Computed values

Task: estimate the DFT (r2SCAN) result for orthorhombic Zn₅Ni₆Ge [Immm].
Answer: average Bader volume of Ni 11.9 Å³, average Bader volume of Zn 11.2 Å³ and average Bader volume of Ge 13.0 Å³

Q: What does r2SCAN+rVV10 give for NaGaSeS [Cc]?
A: The average Bader volume of Na is 10.1 Å³, the average Bader volume of Ga is 13.3 Å³, the average Bader volume of Se is 37.6 Å³ and the average Bader volume of S is 33.4 Å³.

Q: What does DFT (r2SCAN) give for Ta2VMo [Fm-3m]?
A: The average Bader volume of Ta is 17.2 Å³, the average Bader volume of V is 12.3 Å³ and the average Bader volume of Mo is 19.3 Å³.

Q: What does DFT (r2SCAN) give for orthorhombic Au₃Sr₂Sb [Fmmm]?
A: The average Bader volume of Sr is 19.3 Å³, the average Bader volume of Au is 29.8 Å³ and the average Bader volume of Sb is 33.4 Å³.

Q: What does DFT (r2SCAN) give for orthorhombic Cr₂Mo [Cmcm]?
A: The average Bader volume of Mo is 16.6 Å³ and the average Bader volume of Cr is 12.1 Å³.

Task: estimate the DFT (r2SCAN) result for tetragonal Be₄SrLi₂O₆ [P4/ncc].
Answer: average Bader volume of Li 3.0 Å³, average Bader volume of Sr 16.4 Å³, average Bader volume of Be 1.3 Å³ and average Bader volume of O 14.3 Å³

Q: What does DFT (r2SCAN) give for CaGaAlS4 [Cmcm]?
A: The average Bader volume of Ca is 13.4 Å³, the average Bader volume of Ga is 12.7 Å³, the average Bader volume of Al is 5.4 Å³ and the average Bader volume of S is 32.0 Å³.

Q: What does DFT (r2SCAN) give for triclinic Cr₂WV₆ [P-1]?
A: The average Bader volume of V is 12.1 Å³, the average Bader volume of W is 19.4 Å³ and the average Bader volume of Cr is 14.1 Å³.

Task: estimate the DFT (r2SCAN) result for tetragonal Rh₂SbO₆ [P4₂/mnm].
Answer: average Bader volume of Rh 11.2 Å³, average Bader volume of Sb 9.2 Å³ and average Bader volume of O 11.1 Å³

Q: What does DFT (r2SCAN) give for monoclinic TbRbP₄O₁₂ [P2₁/c]?
A: The average Bader volume of Rb is 26.9 Å³, the average Bader volume of Tb is 13.4 Å³, the average Bader volume of P is 2.9 Å³ and the average Bader volume of O is 15.6 Å³.

Task: estimate the DFT (r2SCAN) result for Y3Mn2Co7 [R-3m].
Answer: average Bader volume of Y 14.7 Å³, average Bader volume of Mn 13.8 Å³ and average Bader volume of Co 15.8 Å³

Task: estimate the DFT (r2SCAN) result for hexagonal Zn₃Mg₆Sr₂ [P-62m].
Answer: average Bader volume of Sr 22.3 Å³, average Bader volume of Mg 16.4 Å³ and average Bader volume of Zn 46.7 Å³

Task: estimate the r2SCAN+U result for tetragonal VTiBa₂O₆ [I4/mmm].
Answer: average Bader volume of Ba 20.0 Å³, average Bader volume of Ti 7.0 Å³, average Bader volume of V 7.1 Å³ and average Bader volume of O 12.0 Å³

Task: estimate the r2SCAN+rVV10 result for monoclinic AgTlI₃ [P2₁/m].
Answer: average Bader volume of Tl 33.1 Å³, average Bader volume of Ag 20.7 Å³ and average Bader volume of I 41.3 Å³

Task: estimate the DFT (r2SCAN) result for monoclinic AlCuNi₃La [P2/m].
Answer: average Bader volume of La 20.1 Å³, average Bader volume of Ni 15.4 Å³, average Bader volume of Cu 15.6 Å³ and average Bader volume of Al 8.5 Å³

Task: estimate the DFT (r2SCAN) result for monoclinic Pd₇Y₃As₄ [C2/m].
Answer: average Bader volume of Y 14.8 Å³, average Bader volume of Pd 18.1 Å³ and average Bader volume of As 19.4 Å³

Q: What does r2SCAN+rVV10 give for tetragonal PdTlPS₄ [I4/mcm]?
A: The average Bader volume of Tl is 30.4 Å³, the average Bader volume of Pd is 23.1 Å³, the average Bader volume of P is 10.5 Å³ and the average Bader volume of S is 28.4 Å³.

Task: estimate the r2SCAN+rVV10 result for half-Heusler RhThSb.
Answer: average Bader volume of Th 23.1 Å³, average Bader volume of Rh 22.1 Å³ and average Bader volume of Sb 29.3 Å³

Task: estimate the DFT (r2SCAN) result for tetragonal Zn₂AgSrF₈ [I-4].
Answer: average Bader volume of Ag 14.6 Å³, average Bader volume of Sr 15.7 Å³, average Bader volume of Zn 9.7 Å³ and average Bader volume of F 13.8 Å³

Task: estimate the DFT (r2SCAN) result for cubic Rh₇Lu₄Ge₆ [Im-3m].
Answer: average Bader volume of Lu 13.3 Å³, average Bader volume of Rh 18.1 Å³ and average Bader volume of Ge 16.9 Å³

Q: What does DFT (r2SCAN) give for monoclinic Co₃Nb₂B₂ [C2/m]?
A: The average Bader volume of Nb is 12.4 Å³, the average Bader volume of Co is 11.1 Å³ and the average Bader volume of B is 9.1 Å³.

Q: What does r2SCAN+rVV10 give for monoclinic C₇H₄N₂O₂Se [P2₁]?
A: The average Bader volume of C is 10.5 Å³, the average Bader volume of H is 5.6 Å³, the average Bader volume of O is 16.4 Å³, the average Bader volume of N is 14.9 Å³ and the average Bader volume of Se is 26.1 Å³.

Q: What does r2SCAN+rVV10 give for monoclinic CuCs₂I₃ [C2/c]?
A: The average Bader volume of Cs is 40.2 Å³, the average Bader volume of Cu is 18.8 Å³ and the average Bader volume of I is 52.4 Å³.

Task: estimate the DFT (r2SCAN) result for orthorhombic CoVHf [Imma].
Answer: average Bader volume of Hf 14.4 Å³, average Bader volume of V 12.8 Å³ and average Bader volume of Co 16.5 Å³

Task: estimate the DFT (r2SCAN) result for cubic Cs₂TiF₆ (caesium hexafluorotitanate) [Fm-3m].
Answer: average Bader volume of Cs 35.3 Å³, average Bader volume of Ti 6.4 Å³ and average Bader volume of F 16.3 Å³

Task: estimate the DFT (r2SCAN) result for rhombohedral Sc₈C₃O₃N [R-3m].
Answer: average Bader volume of Sc 10.0 Å³, average Bader volume of C 16.5 Å³, average Bader volume of O 13.6 Å³ and average Bader volume of N 14.0 Å³

Task: estimate the DFT (r2SCAN) result for Nb2Ge [I4/mcm].
Answer: average Bader volume of Nb 16.7 Å³ and average Bader volume of Ge 17.7 Å³

Q: What does DFT (r2SCAN) give for monoclinic Ga₁₁RhLa [C2/m]?
A: The average Bader volume of La is 23.5 Å³, the average Bader volume of Rh is 18.8 Å³ and the average Bader volume of Ga is 17.5 Å³.

Task: estimate the r2SCAN+rVV10 result for monoclinic UMgI₆ [C2/c].
Answer: average Bader volume of Mg 6.6 Å³, average Bader volume of U 21.7 Å³ and average Bader volume of I 49.1 Å³

Task: estimate the r2SCAN+U+rVV10 result for triclinic CuBi₂F₁₂ [P-1].
Answer: average Bader volume of Bi 11.8 Å³, average Bader volume of Cu 8.6 Å³ and average Bader volume of F 13.9 Å³

Q: What does DFT (r2SCAN) give for orthorhombic ordered Ba₁.₅Sr₀.₅Ga [Pmc2₁]?
A: The average Bader volume of Ba is 34.7 Å³, the average Bader volume of Sr is 26.7 Å³ and the average Bader volume of Ga is 53.3 Å³.

Q: What does DFT (r2SCAN) give for tetragonal SnPd₁₄Ti [P4/mmm]?
A: The average Bader volume of Ti is 9.5 Å³, the average Bader volume of Pd is 15.6 Å³ and the average Bader volume of Sn is 14.6 Å³.